At the r2SCAN+U level, MgMn4O4F6 (P1) shows an elastic modulus c24 of 2.3 GPa, an elastic modulus c25 of 4.3 GPa, an elastic modulus c26 of 2.6 GPa, an elastic modulus c34 of 38.7 GPa, an elastic modulus c35 of 5.8 GPa and an elastic modulus c36 of -7.4 GPa.
According to r2SCAN+rVV10, CaZrBi (P4/nmm) has an elastic modulus c11 of 102 GPa, an elastic modulus c12 of 57.6 GPa, an elastic modulus c13 of 29.1 GPa, an elastic modulus c33 of 112 GPa, an elastic modulus c44 of 33.1 GPa and an elastic modulus c66 of 53.5 GPa.
According to r2SCAN+U, CrRuF6 (R-3) has an elastic modulus c15 of -6.2 GPa.
At the r2SCAN+rVV10 level, C12H17FN2O3 (P-1) shows an elastic modulus c11 of 22.1 GPa, an elastic modulus c12 of 10.3 GPa, an elastic modulus c13 of 9.8 GPa, an elastic modulus c22 of 21.5 GPa, an elastic modulus c23 of 11.0 GPa and an elastic modulus c33 of 20.4 GPa.
According to r²SCAN, Ba3PdPt (C2/m) has an elastic modulus c44 of 6.9 GPa, an elastic modulus c55 of 9.5 GPa, an elastic modulus c66 of 13.3 GPa, an elastic modulus c15 of 0.8 GPa, an elastic modulus c25 of -1.6 GPa and an elastic modulus c35 of -3.1 GPa.
At the r²SCAN level, LaPd2Al5 (Immm) shows an elastic modulus c11 of 173 GPa, an elastic modulus c12 of 72.2 GPa, an elastic modulus c13 of 49.8 GPa, an elastic modulus c22 of 171 GPa, an elastic modulus c23 of 77.0 GPa and an elastic modulus c33 of 172 GPa.
At the r²SCAN level, CoNi (Pnma) shows an elastic modulus c11 of 392 GPa, an elastic modulus c12 of 117 GPa, an elastic modulus c13 of 184 GPa, an elastic modulus c22 of 426 GPa, an elastic modulus c23 of 131 GPa and an elastic modulus c33 of 341 GPa.
According to r²SCAN, GdAl22O34 (P-1) has an elastic modulus c24 of 19.5 GPa, an elastic modulus c25 of -3.5 GPa, an elastic modulus c26 of -4.6 GPa, an elastic modulus c34 of 3.3 GPa, an elastic modulus c35 of 9.6 GPa and an elastic modulus c36 of -9.3 GPa.
According to r²SCAN, Na2Y3(TeO3)4Cl3 (C2/c) has an elastic modulus c44 of 26.5 GPa, an elastic modulus c55 of 37.3 GPa, an elastic modulus c66 of 25.8 GPa, an elastic modulus c15 of -17.1 GPa, an elastic modulus c25 of -4.4 GPa and an elastic modulus c35 of -15.3 GPa.
According to r²SCAN, Tl2Zn(SO4)2·6H2O (P2_1/c) has an elastic modulus c44 of 8.9 GPa, an elastic modulus c55 of 13.4 GPa, an elastic modulus c66 of 5.7 GPa, an elastic modulus c15 of -6.8 GPa, an elastic modulus c25 of 0.4 GPa and an elastic modulus c35 of -2.4 GPa.
At the r²SCAN level, YScGa2 (Amm2) shows an elastic modulus c11 of 134 GPa, an elastic modulus c12 of 56.2 GPa, an elastic modulus c13 of 39.0 GPa, an elastic modulus c22 of 116 GPa, an elastic modulus c23 of 48.5 GPa and an elastic modulus c33 of 148 GPa.
According to r2SCAN+rVV10, Ba3Au4Sb2 (C2/m) has an elastic modulus c11 of 80.9 GPa, an elastic modulus c12 of 42.3 GPa, an elastic modulus c13 of 33.1 GPa, an elastic modulus c22 of 109 GPa, an elastic modulus c23 of 43.9 GPa and an elastic modulus c33 of 81.7 GPa.
According to r²SCAN, YMg3Pt (P21/m) has an elastic modulus c46 of 5.5 GPa.
At the r²SCAN level, NbNiSi (Pnma) shows an elastic modulus c44 of 140 GPa, an elastic modulus c55 of 93.5 GPa and an elastic modulus c66 of 101 GPa.
At the r²SCAN level, VCoRuRh (Pmmm) shows an elastic modulus c11 of 352 GPa, an elastic modulus c12 of 216 GPa, an elastic modulus c13 of 215 GPa, an elastic modulus c22 of 334 GPa, an elastic modulus c23 of 162 GPa and an elastic modulus c33 of 390 GPa.
At the r2SCAN+rVV10 level, C6H18N2O6S2Zn (C2/c) shows an elastic modulus c46 of -1.3 GPa.